Task: estimate the r2SCAN with spin–orbit coupling result for hole carriers in LaGaOSe<sub>2</sub> [Pca2<sub>1</sub>, #29].
Answer: largest ratio of power factor to scattering time at room temperature 3.2 ×10¹⁰ W/(m K² s), largest ratio of power factor to scattering time at 600 K 11 ×10¹⁰ W/(m K² s) and largest ratio of power factor to scattering time at 900 K 20 ×10¹⁰ W/(m K² s)